DFT results

C6H3N5 (P21/c) was studied in HSE, where its computed band gap equals 3.83 eV.